Calculated properties

| Crystal | Symmetry | System | Method | Result |
|---|---|---|---|---|
| Cs2Hg3Se4 | No. 72 | - | r²SCAN+rVV10 | distance to the next valence band 0.00 eV |
| antiperovskite Sr3SnO | - | - | HSE06 + SOC | undoped Seebeck coefficient with scattering by density of states (300 K) 38 μV/K; undoped Seebeck coefficient with scattering by density of states (600 K) 27 μV/K; undoped Seebeck coefficient with scattering by density of states (900 K) 24 μV/K |
| NbRuAu | No. 63 | (100)-oriented surface, 7.6 Å slab | vdW-DF | theoretical band gap 0.00 eV |
| NaAg2RhCl8 | P-1 | - | HSE06 hybrid DFT | theoretical band gap 1.38 eV |